Computed values

With MACE-MPA-0 (machine-learned potential), we obtain for AlBSb2 (R3m) a lowest Γ-point phonon frequency excluding acoustic modes (imaginary reported as negative) of 64.31 1/cm.
Calculations on AuAgIn (F-43m) with PBEsol yield a lowest Γ-point phonon frequency excluding acoustic modes (imaginary reported as negative) of 110.3 1/cm, an electron-phonon coupling strength λ of 0.839 and an electron mean free path λ (300 K) of 8.704 nm.
With PBEsol, we obtain for LiPbF3 (Pm-3m) a lowest Γ-point phonon frequency excluding acoustic modes (imaginary reported as negative) of -82.01 1/cm.
Calculations on Hf2AgCd (P4mm) (under biaxial strain of +3% in the (001) plane, other dimensions fixed) with PET-OMAD-S (machine-learned potential) yield a lowest Γ-point phonon frequency excluding acoustic modes (imaginary reported as negative) of 76.28 1/cm.
With MACE-MPA-0 (machine-learned potential), we obtain for Pd2Si (Fm-3m) a lowest Γ-point phonon frequency excluding acoustic modes (imaginary reported as negative) of 174.3 1/cm.
With PBEsol, we obtain for Ag2SiO3 (Cmcm) a lowest Γ-point phonon frequency excluding acoustic modes (imaginary reported as negative) of 17.15 1/cm.
With GFN1-xTB (tight binding), we obtain for Ti (P6/mmm) (at 3 GPa) a lowest Γ-point phonon frequency excluding acoustic modes (imaginary reported as negative) of -49.22 1/cm.
Calculations on MgHg2S3 (I-4m2) with PBEsol yield a lowest Γ-point phonon frequency excluding acoustic modes (imaginary reported as negative) of 25.58 1/cm, a mean phonon thermal conductivity κph at a temperature of 300 K of 1.572 W/m·K, a κ_lat ⊥ c at 300 K of 1.948 W/m·K and an orientation-averaged phonon thermal conductivity at 300 K for isotopically pure material of 1.588 W/m·K.